First-principles data

DFT (PBE) gives K3B6O10Cl in R3m a ΔH_f of -2.38 eV per atom. DFT (r2SCAN) predicts that BaPdAu in P-6m2, no. 187 has a number of 5p electrons per barium atom in filled states of 6.0, an occupied Ba 5p band center relative to the Fermi level of -13.57 eV, a number of 4d electrons per palladium atom in filled states of 9.6, an occupied Pd 4d band center relative to the Fermi level of -2.18 eV, a number of 5d electrons per gold atom in filled states of 9.8 and an occupied Au 5d band center relative to the Fermi level of -4.38 eV. r2SCAN+rVV10 predicts that SbBrF8 in Pcca has a number of 2p electrons per fluorine atom in filled states of 5.5 and a fluorine 2p band centre (filled states only, valence band top at zero) of -3.03 eV. DFT (r2SCAN) predicts that Cu₄P₃Se₄ in P-1, no. 2 has a shear modulus μ of 24.1 GPa, a Young's modulus (Y) of 60.5 GPa, a Poisson ratio of 0.25, a crystal density of 4.98 g/cm3, a hydrostatic bulk modulus of 39.4 GPa and a universal anisotropy index A^U of 0.93.